When KMg2FeAlSi3O12 in P1 is calculated with r2SCAN+U, the distance to the next valence band of its spin is 0.17 eV.
When Hf2ZrSb in Cmcm, no. 63 is calculated with r2SCAN, the bulk modulus is 113 GPa.
We ran r2SCAN on HfIn2Ga in I-4m2, no. 119 and found that its lowest optical phonon at the zone centre (negative if imaginary) is 58.58 cm⁻¹.
When Fe2TcCl8 in C2/m is calculated with r2SCAN+U+rVV10, the nearest neighbours (Fe–Cl) is 2.18 Å and the nearest neighbours (Tc–Cl) is 2.37 Å.
We ran r2SCAN on TlAgSeO4 in I-4, no. 82 and found that its mean Bader basin volume (Tl) is 28.6 Å³, its mean Bader basin volume (Ag) is 20.4 Å³, its mean Bader basin volume (Se) is 8.5 Å³ and its mean Bader basin volume (O) is 16.8 Å³.
We ran r2SCAN on Sr2AgPuO6 in C2/m, no. 12 and found that its magnetic moment is 0.00 μB per atom.
When Hf4NbC5 in R-3m, no. 166 is calculated with r2SCAN, the absorption of a small sphere in water (400 to 700 nm) is 14 μm²/μm³ and the absorption of a small sphere in water (700 to 1350 nm) is 8.2 μm²/μm³.
We ran r2SCAN on Hf2Zr4Ga3C3 in C2/c, no. 15 and found that its field gradient Vzz (Hf) is 6.58 ×10²¹ V/m², its field gradient's asymmetry (Hf) is 0.06, its quadrupole coupling size (Hf) is 536 MHz and its highest NQR line (Hf) is 115 MHz.
When Ba3Ge2Bi2 in Immm, no. 71 is calculated with r2SCAN+rVV10, the states at the Fermi level is 0.42 per eV per atom.
When Ba3ScRhO6 in R-3c is calculated with r2SCAN, the volume is 15.4 Å³ per atom.
We ran r2SCAN+rVV10 on Sb2As in C2/m, no. 12 and found that its elastic constant (C46) is 0.5 GPa.
When Mo13Cr3 in Amm2, no. 38 is calculated with r2SCAN, the states at the Fermi level is 0.41 per eV per atom.
We ran r2SCAN on Ba4PbCl10 in R-3m and found that its r2SCAN gap without the coupling is 4.91 eV.
We ran r2SCAN on Ca3(BO3)As in P6_3/mmc, no. 194 and found that its strongest Raman line is 282 cm-1, its strongest Raman line percent of area is 67, its strongest Raman line efficiency is 120 ×10⁻⁹ per cm per sr, its total Raman efficiency is 180 ×10⁻⁹ per cm per sr and its mean electronic permittivity is 4.75.
When Y3AgO6 in P-1, no. 2 (evaluated at temperature T = 600 K) is calculated with r2SCAN, the frequency below which heat is carried (50%) is 60 cm-1 and the frequency below which heat is carried (90%) is 200 cm-1.
We ran r2SCAN on orthorhombic-I HfO2 and found that its field gradient Vzz (Hf) is 11.9 ×10²¹ V/m², its field gradient's asymmetry (Hf) is 0.18, its quadrupole coupling size (Hf) is 970 MHz and its highest NQR line (Hf) is 207 MHz.